First-principles data

PdSe2 monolayer contacted by V(110) / r²SCAN+rVV10 (remark: the sheet didn't stay whole) / energy per unit area to separate the interface into unrelaxed slabs 5.349 J m⁻² / vertical separation dz at the interface 2.026 Å / WF of the contact 5.008 eV / vacuum level change (sheet-covered minus bare surface) 0.168 eV